Simulation summary

At the PBEsol level, Ta3Pd [Cmmm] shows a lowest optical phonon at the zone centre (negative if imaginary) of 61.34 cm⁻¹, a mean linear thermal expansion coefficient at 300 K of 7.286 10⁻⁶/K, a mean Grüneisen parameter at 300 K of 1.920, a heat capacity at constant pressure at 300 K of 100.08 J/(mol K) and an entropy at 298.15 K of 155.52 J/(mol K).

According to r2SCAN+DMFT at 600 K with a fixed double counting, CoPd [Cmcm] has a magnetic ions' share of the states at the poorer edge of the gap by DMFT, taken as 0 if there is no gap or a wide band sets it of 0.00 % and an electronic heat capacity coefficient by DMFT of 69.8 mJ/(mol K²).

According to r2SCAN, Cu2AgAu9 [P4/mmm] has an energy above hull of 14 meV/atom, a cohesive energy of 3.49 eV/atom, a states at Fermi level of 0.28 per eV per atom, an unenhanced Sommerfeld coefficient of 7.8 mJ/(mol K²), a density of 16.78 g/cm³ and a formation energy with spin-orbit coupling of -0.038 eV/atom.

According to r2SCAN+U, triclinic MgFe4P12O36 [P1, no. 1] has an energy above hull of 24 meV/atom, a states at Fermi level of 0.27 per eV per atom, an unenhanced Sommerfeld coefficient of 33.9 mJ/(mol K²) and a density of 3.18 g/cm³.

According to r2SCAN, orthorhombic ZrIrGa2 [Cmcm, no. 63] has an energy above hull of 25 meV/atom, a cohesive energy of 5.39 eV/atom, a states at Fermi level of 0.37 per eV per atom, an unenhanced Sommerfeld coefficient of 3.52 mJ/(mol K²), a density of 10.57 g/cm³ and a formation energy with spin-orbit coupling of -0.764 eV/atom.

According to r2SCAN, orthorhombic SrAg2BSe4 [I222, no. 23] has an energy above hull of 6 meV/atom, a cohesive energy of 3.69 eV/atom, a states at Fermi level of 0.36 per eV per atom, an unenhanced Sommerfeld coefficient of 6.80 mJ/(mol K²) and a density of 5.83 g/cm³.

At the r2SCAN level, cubic Co2NiSi [Fm-3m, no. 225] shows an energy above hull of 72 meV/atom, a cohesive energy of 4.94 eV/atom, a states at Fermi level of 0.95 per eV per atom, an unenhanced Sommerfeld coefficient of 9.00 mJ/(mol K²) and a density of 8.01 g/cm³.

According to r2SCAN, triclinic Ag3(PO4)2 [P-1, no. 2] has an energy above hull of 24 meV/atom, a cohesive energy of 4.30 eV/atom, a states at Fermi level of 0.09 per eV per atom, an unenhanced Sommerfeld coefficient of 2.9 mJ/(mol K²) and a density of 5.00 g/cm³.

At the r2SCAN level, monoclinic CaAlH5 [P2_1/c, no. 14] shows an isochoric heat capacity (50 K) of 9.8 J/(mol K), an isochoric heat capacity (100 K) of 28.0 J/(mol K), an isochoric heat capacity (200 K) of 52.5 J/(mol K), an isochoric heat capacity (298 K) of 74.2 J/(mol K), an isochoric heat capacity (600 K) of 123.2 J/(mol K) and an isochoric heat capacity (1000 K) of 151.2 J/(mol K).

According to r2SCAN, tetragonal Y2FeGa8 [P4/mmm, no. 123] has an energy above hull of 30 meV/atom, a cohesive energy of 3.67 eV/atom, a states at Fermi level of 0.33 per eV per atom, an unenhanced Sommerfeld coefficient of 8.6 mJ/(mol K²) and a density of 6.63 g/cm³.

At the r2SCAN level, monoclinic Mn2Zn3Ga [C2/m, no. 12] shows an energy above hull of 40 meV/atom, a cohesive energy of 2.39 eV/atom, a states at Fermi level of 0.46 per eV per atom, an unenhanced Sommerfeld coefficient of 6.54 mJ/(mol K²) and a density of 7.22 g/cm³.

At the r2SCAN level, tetragonal MgAgSn2 [P4/mmm, no. 123] shows an energy above hull of 149 meV/atom, a cohesive energy of 2.74 eV/atom, a states at Fermi level of 0.33 per eV per atom, an unenhanced Sommerfeld coefficient of 3.12 mJ/(mol K²), a density of 6.83 g/cm³ and a formation energy with spin-orbit coupling of 0.037 eV/atom.

At the r2SCAN level, Sc2CAs [P63/mmc] shows an energy above hull of 122 meV/atom, a cohesive energy of 5.61 eV/atom, a states at Fermi level of 0.24 per eV per atom, an unenhanced Sommerfeld coefficient of 2.32 mJ/(mol K²) and a density of 4.51 g/cm³.

At the r2SCAN level, cubic RhIrCuSn [F-43m, no. 216] shows an energy above hull of 42 meV/atom, a cohesive energy of 5.14 eV/atom, a states at Fermi level of 0.35 per eV per atom, an unenhanced Sommerfeld coefficient of 3.32 mJ/(mol K²), a density of 13.47 g/cm³ and a formation energy with spin-orbit coupling of -0.193 eV/atom.

According to r2SCAN, orthorhombic Ce2Co3Ge5 [Ibam, no. 72] has an energy above hull of 2 meV/atom, a cohesive energy of 4.69 eV/atom, a states at Fermi level of 0.67 per eV per atom, an unenhanced Sommerfeld coefficient of 15.7 mJ/(mol K²) and a density of 8.14 g/cm³.

At the PBEsol+DMFT level, orthorhombic Co6CuPd [Pmm2, no. 25] shows an electronic heat capacity coefficient γ of 138.16 mJ/(mol K²).

According to PBEsol+DMFT, a (1 1 1) slab of Cu3Au-type TiIr3 (6.6 Å thick layer) has an electronic heat capacity coefficient γ of 12.940 mJ/(mol K²).

At the PBEsol+DMFT level, tetragonal CoNi4Cu [P4/mmm, no. 123] shows an electronic heat capacity coefficient γ of 96.24 mJ/(mol K²).

At the r2SCAN level, tetragonal Mg4CuAg [I422, no. 97] shows an energy above hull of 28 meV/atom, a cohesive energy of 2.37 eV/atom, a states at Fermi level of 0.31 per eV per atom, an unenhanced Sommerfeld coefficient of 4.44 mJ/(mol K²) and a density of 3.89 g/cm³.

According to r2SCAN, rhombohedral ordered Sr0.25Ca0.75Mg2 [R3m, no. 160] has an energy above hull of 7 meV/atom, a cohesive energy of 1.93 eV/atom, a states at Fermi level of 0.65 per eV per atom, an unenhanced Sommerfeld coefficient of 4.62 mJ/(mol K²) and a density of 1.91 g/cm³.

According to r2SCAN, monoclinic Ag2MnSb2S6 [C2/m, no. 12] has a vibrational entropy (50 K) of 54 J/(mol K), a vibrational entropy (100 K) of 152 J/(mol K), a vibrational entropy (200 K) of 305 J/(mol K), a vibrational entropy (298 K) of 406 J/(mol K), a vibrational entropy (600 K) of 592 J/(mol K) and a vibrational entropy (1000 K) of 732 J/(mol K).

According to r2SCAN, orthorhombic Zr2Ir3Si5 [Ibam, no. 72] has an energy above hull of 4 meV/atom, a cohesive energy of 6.51 eV/atom, a states at Fermi level of 0.23 per eV per atom, an unenhanced Sommerfeld coefficient of 5.3 mJ/(mol K²), a density of 9.52 g/cm³ and a formation energy with spin-orbit coupling of -0.894 eV/atom.

At the PBEsol+DMFT level, hexagonal YLuNi4Sb2 [P-6m2, no. 187] (1/1 SL) shows an electronic heat capacity coefficient γ of 24.176 mJ/(mol K²).

At the PBEsol+DMFT level, monoclinic Ru4Bi7Pb [Cm, no. 8] shows an electronic heat capacity coefficient γ of 12.47 mJ/(mol K²).